Calculated properties

Compound & Space group & Case & Theory & Remark & Result \\
\hline
tantalum niobium oxide Ta$_3$NbO$_5$ & #8 & - & MACE-MPA-0 (machine-learned potential) & doubtful: it relaxed to a cell whose proportions differ from the given one's by over 8% & shear modulus (Hill average) 64.29 GPa; Young's modulus (Hill average) 176.3 GPa; Poisson's ratio (Hill average) 0.371; longitudinal speed of sound in a polycrystal 5.322 km/s; transverse speed of sound in a polycrystal 2.412 km/s; elastic Debye temperature 354.1 K \\
Cd$_4$S$_2$SeTe & #115 & - & PET-MAD-S 1.6 (machine-learned potential) & - & shear modulus (Hill average) 16.05 GPa; Young's modulus (Hill average) 43.53 GPa; elastic constant C11 77.56 GPa; elastic constant C12 30.17 GPa; elastic constant C13 44.02 GPa; elastic constant C33 61.48 GPa \\
Zr12Mn2CuAu & Cmmm & - & PET-OMat-S (machine-learned potential) & - & shear modulus (Hill average) 37.52 GPa; Young's modulus (Hill average) 100.0 GPa; highest zone-centre vibration of the computed cell 207.0 cm⁻¹; energy of mixing from Zr6MnAu and Zr6MnCu in the Cmmm structure 2.768 meV/atom; Poisson's ratio (Hill average) 0.333; longitudinal speed of sound in a polycrystal 4.475 km/s \\
GaTi$_4$C$_2$P & #187 & - & PET-OMat-S (machine-learned potential) & - & shear modulus (Hill average) 103.7 GPa; Young's modulus (Hill average) 252.5 GPa; elastic constant C11 271.2 GPa; elastic constant C12 83.32 GPa; elastic constant C13 91.42 GPa; elastic constant C33 263.2 GPa \\
Hg4STe3 & Cm & - & PBEsol & - & shear modulus (Hill average) 13.85 GPa; Young's modulus (Hill average) 37.67 GPa; Poisson's ratio (Hill average) 0.360; longitudinal speed of sound in a polycrystal 2.830 km/s; transverse speed of sound in a polycrystal 1.325 km/s; elastic Debye temperature 139.8 K \\
Zn3Hg5Se4Te4 & P1 & - & Stillinger-Weber (force field) & - & shear modulus (Hill average) 19.63 GPa; Young's modulus (Hill average) 52.43 GPa; highest zone-centre vibration of the computed cell 295.2 cm⁻¹; energy of mixing from Hg2SeTe and Zn2SeTe in the I-42m structure 8.463 meV/atom; Poisson's ratio (Hill average) 0.336; longitudinal speed of sound in a polycrystal 3.295 km/s \\
Sr2VInAl2S8 & P-42m & - & PET-OMat-S (machine-learned potential) & - & shear modulus (Hill average) 15.37 GPa; Young's modulus (Hill average) 39.64 GPa; elastic constant C11 48.87 GPa; elastic constant C12 18.01 GPa; elastic constant C13 16.56 GPa; elastic constant C33 92.73 GPa \\
V3NbC2N2 & Pmm2 & - & PET-OMat-S (machine-learned potential) & - & shear modulus (Hill average) 192.6 GPa; Young's modulus (Hill average) 479.5 GPa; Poisson's ratio (Hill average) 0.244; longitudinal speed of sound in a polycrystal 9.382 km/s; transverse speed of sound in a polycrystal 5.456 km/s; elastic Debye temperature 849.4 K \\
In$_2$Al$_2$AsBi$_3$ & #160 & - & PBEsol & - & shear modulus (Hill average) 19.18 GPa; Young's modulus (Hill average) 50.09 GPa; elastic constant C11 71.56 GPa; elastic constant C12 31.30 GPa; elastic constant C13 25.86 GPa; elastic constant C33 77.96 GPa \\
Fe-Pt-Cu-Ni compound Fe$_2$Pt$_2$Cu$_3$Ni$_3$ & #6 & - & MACE-MPA-0 (machine-learned potential) & - & shear modulus (Hill average) 70.88 GPa; Young's modulus (Hill average) 186.9 GPa; highest zone-centre vibration of the computed cell 256.0 cm⁻¹; energy of mixing from FePtNi3 and FePtCu3 in the R3m structure 6.265 meV/atom; Poisson's ratio (Hill average) 0.318; longitudinal speed of sound in a polycrystal 4.850 km/s \\
IrRuLaAsP & #21 & - & PET-MAD-S 1.6 (machine-learned potential) & - & shear modulus (Hill average) 39.19 GPa; Young's modulus (Hill average) 105.3 GPa; highest zone-centre vibration of the computed cell 396.0 cm⁻¹; energy relative to the C2221 order 1.270 meV/atom; Poisson's ratio (Hill average) 0.344; longitudinal speed of sound in a polycrystal 4.164 km/s \\
CoPdNiCs$_2$S$_4$ & #12 & - & MACE-MPA-0 (machine-learned potential) & doubtful: it relaxed to a cell whose proportions differ from the given one's by over 8% & shear modulus (Hill average) 8.47 GPa; Young's modulus (Hill average) 21.91 GPa; highest zone-centre vibration of the computed cell 344.8 cm⁻¹; energy of mixing from Cs2Pd2CoS4 and Cs2Ni2CoS4 in the Fmmm structure -2.498 meV/atom; Poisson's ratio (Hill average) 0.293; longitudinal speed of sound in a polycrystal 2.636 km/s \\
Zr-Ti-Ta-Co compound ZrTiTa$_2$Co$_2$ & #67 & 2:2 superlattice & EAM (force field) & - & shear modulus (Hill average) 38.48 GPa; Young's modulus (Hill average) 106.3 GPa; Poisson's ratio (Hill average) 0.381; longitudinal speed of sound in a polycrystal 4.368 km/s; transverse speed of sound in a polycrystal 1.912 km/s; elastic Debye temperature 253.7 K \\
Pu-Au compound PuAu$_5$ & #191 & - & PET-OMat-S (machine-learned potential) & - & shear modulus (Hill average) 23.63 GPa; Young's modulus (Hill average) 65.94 GPa; elastic constant C11 152.2 GPa; elastic constant C12 82.45 GPa; elastic constant C13 80.80 GPa; elastic constant C33 153.0 GPa \\
Ba$_3$SSe$_2$ & #164 & - & PET-MAD-S 1.6 (machine-learned potential) & - & shear modulus (Hill average) 25.06 GPa; Young's modulus (Hill average) 62.52 GPa; elastic constant C11 73.27 GPa; elastic constant C12 22.19 GPa; elastic constant C13 28.55 GPa; elastic constant C33 65.94 GPa \\
niobium cobalt silicide NbCo$_3$Si$_5$ & #119 & - & PET-OMat-S (machine-learned potential) & - & shear modulus (Hill average) 57.50 GPa; Young's modulus (Hill average) 154.9 GPa; elastic constant C11 270.0 GPa; elastic constant C12 107.5 GPa; elastic constant C13 127.3 GPa; elastic constant C33 250.3 GPa \\
InRbC$_2$O$_6$ & #148 & - & SevenNet-0 (machine-learned potential) & - & shear modulus (Hill average) 17.45 GPa; Young's modulus (Hill average) 45.29 GPa; elastic constant C11 87.28 GPa; elastic constant C12 26.97 GPa; elastic constant C13 25.22 GPa; elastic constant C33 37.20 GPa \\
SnGeSiO$_6$ & #149 & - & PBEsol & - & shear modulus (Hill average) 132.3 GPa; Young's modulus (Hill average) 333.7 GPa; elastic constant C11 441.0 GPa; elastic constant C12 165.2 GPa; elastic constant C13 141.1 GPa \\
B$_4$AlP$_3$As$_2$ & #160 & - & PET-MAD-S 1.6 (machine-learned potential) & - & shear modulus (Hill average) 100.6 GPa; Young's modulus (Hill average) 236.6 GPa; elastic constant C11 259.7 GPa; elastic constant C12 42.63 GPa; elastic constant C13 44.53 GPa; elastic constant C33 319.3 GPa \\
zinc aluminum zirconium nitride ZnAl$_2$ZrN$_4$ & #6 & - & MACE-MPA-0+D3(BJ) (machine-learned potential) & - & shear modulus (Hill average) 70.55 GPa; Young's modulus (Hill average) 185.9 GPa; Poisson's ratio (Hill average) 0.318; longitudinal speed of sound in a polycrystal 7.566 km/s; transverse speed of sound in a polycrystal 3.912 km/s; elastic Debye temperature 569.5 K \\
Pt-Pd compound PtPd$_8$ & #139 & - & PET-OMAD-S (machine-learned potential) & - & shear modulus (Hill average) 40.26 GPa; Young's modulus (Hill average) 113.6 GPa; elastic constant C11 285.9 GPa; elastic constant C12 152.4 GPa; elastic constant C13 201.3 GPa; elastic constant C33 235.4 GPa \\
Mn$_4$C$_3$O & #166 & - & MACE-MPA-0 (machine-learned potential) & - & shear modulus (Hill average) 63.21 GPa; Young's modulus (Hill average) 155.4 GPa; elastic constant C11 195.4 GPa; elastic constant C12 67.11 GPa; elastic constant C13 34.10 GPa; elastic constant C33 201.8 GPa \\
Fe-Ni-Pd compound Fe$_2$Ni$_3$Pd$_4$ & #12 & - & EAM (force field) & - & shear modulus (Hill average) 46.83 GPa; Young's modulus (Hill average) 128.1 GPa; Poisson's ratio (Hill average) 0.368; longitudinal speed of sound in a polycrystal 4.706 km/s; transverse speed of sound in a polycrystal 2.152 km/s; elastic Debye temperature 306.9 K \\
hexagonal palladium monotelluride & - & - & MACE-MPA-0 (machine-learned potential) & - & shear modulus (Hill average) 15.78 GPa; Young's modulus (Hill average) 44.68 GPa; elastic constant C11 114.2 GPa; elastic constant C12 85.69 GPa; elastic constant C13 71.33 GPa; elastic constant C33 108.3 GPa \\